MgFeSn2O6 (space group P1) (at 600 K) was studied in r2SCAN+U, where its heat-carrier mean free path (median) equals 29 nm, its median speed of heat-carrying phonons equals 3.3 km s⁻¹ and its median lifetime of heat-carrying phonons equals 7.1 ps. Within r2SCAN, AgSSeY (space group Cmm2) (at 300 K) is found to have a heat-carrier mean free path (median) of 20 nm, a median speed of heat-carrying phonons of 2.0 km s⁻¹ and a median lifetime of heat-carrying phonons of 10 ps. Within r2SCAN, GaO$_4$ScZn (space group Imma) (at 300 K) is found to have a heat-carrier mean free path (median) of 100 nm, a median speed of heat-carrying phonons of 3.7 km s⁻¹ and a median lifetime of heat-carrying phonons of 23 ps. corundum-type Co$_4$Nb$_2$O$_9$ (at 600 K) was studied in r2SCAN+U, where its heat-carrier mean free path (median) equals 14 nm, its median speed of heat-carrying phonons equals 3.1 km s⁻¹ and its median lifetime of heat-carrying phonons equals 3.3 ps. CdCsSe$_3$Y (space group Cmcm) (at 300 K) was studied in r2SCAN+rVV10, where its heat-carrier mean free path (median) equals 11 nm, its median speed of heat-carrying phonons equals 1.5 km s⁻¹ and its median lifetime of heat-carrying phonons equals 8.4 ps. lanthanum nickel manganese oxide (La$_2$NiMnO$_6$) (space group P2$_1$/c) (at 600 K) was studied in r2SCAN+U, where its heat-carrier mean free path (median) equals 11 nm, its median speed of heat-carrying phonons equals 2.8 km s⁻¹ and its median lifetime of heat-carrying phonons equals 3.4 ps. Within r2SCAN, Ba$_3$CaO$_6$Sr$_2$ (space group C2/m) (at 300 K) is found to have a heat-carrier mean free path (median) of 14 nm, a median speed of heat-carrying phonons of 2.4 km s⁻¹ and a median lifetime of heat-carrying phonons of 5.3 ps. Within r2SCAN, La$_2$O$_4$ (space group C2/m) (at 300 K) is found to have a heat-carrier mean free path (median) of 32 nm, a median speed of heat-carrying phonons of 2.8 km s⁻¹ and a median lifetime of heat-carrying phonons of 12 ps. Within r2SCAN, CaAg2ZnF8 (space group P-1) (at 300 K) is found to have a heat-carrier mean free path (median) of 1.6 nm, a median speed of heat-carrying phonons of 2.0 km s⁻¹ and a median lifetime of heat-carrying phonons of 0.83 ps. kotoite-type trimagnesium diborate (at 600 K) was studied in r2SCAN, where its heat-carrier mean free path (median) equals 11 nm, its median speed of heat-carrying phonons equals 4.8 km s⁻¹ and its median lifetime of heat-carrying phonons equals 2.0 ps. Ag$_2$Ga$_2$SeTe$_3$ (space group C2) (at 300 K) was studied in r2SCAN+rVV10, where its heat-carrier mean free path (median) equals 22 nm, its median speed of heat-carrying phonons equals 1.5 km s⁻¹ and its median lifetime of heat-carrying phonons equals 11 ps. Within r2SCAN+U, CrGa$_2$NiO$_6$ (space group C2/c) (at 300 K) is found to have a heat-carrier mean free path (median) of 130 nm, a median speed of heat-carrying phonons of 3.5 km s⁻¹ and a median lifetime of heat-carrying phonons of 29 ps. As$_2$O$_6$Pb (space group P$\bar{3}$1m) (at 600 K) was studied in r2SCAN, where its heat-carrier mean free path (median) equals 5.5 nm, its median speed of heat-carrying phonons equals 3.0 km s⁻¹ and its median lifetime of heat-carrying phonons equals 1.3 ps. BiRhTiO6 (space group P312) (at 600 K) was studied in r2SCAN, where its heat-carrier mean free path (median) equals 14 nm, its median speed of heat-carrying phonons equals 2.8 km s⁻¹ and its median lifetime of heat-carrying phonons equals 4.7 ps. Within r2SCAN, B$_6$Dy$_4$O$_{15}$ (space group C2/c) (at 600 K) is found to have a heat-carrier mean free path (median) of 13 nm, a median speed of heat-carrying phonons of 2.8 km s⁻¹ and a median lifetime of heat-carrying phonons of 4.7 ps. Within r2SCAN, AlS$_5$ScSr$_2$ (space group Cmc2$_1$) (at 600 K) is found to have a heat-carrier mean free path (median) of 8.4 nm, a median speed of heat-carrying phonons of 2.4 km s⁻¹ and a median lifetime of heat-carrying phonons of 3.4 ps. Within r2SCAN+rVV10, O$_5$PdSe$_2$ (space group C2/c) (at 600 K) is found to have a heat-carrier mean free path (median) of 11 nm, a median speed of heat-carrying phonons of 2.1 km s⁻¹ and a median lifetime of heat-carrying phonons of 5.1 ps. dolomite-type SrSn(BO3)2 (space group R-3) (at 300 K) was studied in r2SCAN, where its heat-carrier mean free path (median) equals 42 nm, its median speed of heat-carrying phonons equals 3.0 km s⁻¹ and its median lifetime of heat-carrying phonons equals 11 ps. Within r2SCAN, LiCaMgSiN3 (space group C2/m) (at 300 K) is found to have a heat-carrier mean free path (median) of 13 nm, a median speed of heat-carrying phonons of 4.5 km s⁻¹ and a median lifetime of heat-carrying phonons of 2.7 ps. Within r2SCAN, sodium lutetium sulfide (NaLuS$_2$) (space group R$\bar{3}$m) (at 300 K) is found to have a heat-carrier mean free path (median) of 20 nm, a median speed of heat-carrying phonons of 2.2 km s⁻¹ and a median lifetime of heat-carrying phonons of 10 ps. Within r2SCAN, LiO$_6$OsSm$_2$ (space group P2$_1$/c) (at 300 K) is found to have a heat-carrier mean free path (median) of 37 nm, a median speed of heat-carrying phonons of 2.5 km s⁻¹ and a median lifetime of heat-carrying phonons of 11 ps. trilithium borate (Li$_3$BO$_3$) (space group P2$_1$/c) (at 300 K) was studied in r2SCAN, where its heat-carrier mean free path (median) equals 31 nm, its median speed of heat-carrying phonons equals 4.1 km s⁻¹ and its median lifetime of heat-carrying phonons equals 6.5 ps. CrHfNbO$_6$ (space group P4$_2$nm) (at 600 K) was studied in r2SCAN+U, where its heat-carrier mean free path (median) equals 21 nm, its median speed of heat-carrying phonons equals 3.4 km s⁻¹ and its median lifetime of heat-carrying phonons equals 5.1 ps. ScIn(AsO4)2 (space group I-4m2) (at 600 K) was studied in r2SCAN, where its heat-carrier mean free path (median) equals 11 nm, its median speed of heat-carrying phonons equals 3.4 km s⁻¹ and its median lifetime of heat-carrying phonons equals 3.0 ps. Within r2SCAN, LaZrO2N (space group Pnma) (at 300 K) is found to have a heat-carrier mean free path (median) of 24 nm, a median speed of heat-carrying phonons of 3.1 km s⁻¹ and a median lifetime of heat-carrying phonons of 8.6 ps. discandium trisulfide (Sc$_2$S$_3$) (space group C2/c) (at 600 K) was studied in r2SCAN, where its heat-carrier mean free path (median) equals 19 nm, its median speed of heat-carrying phonons equals 3.3 km s⁻¹ and its median lifetime of heat-carrying phonons equals 4.9 ps.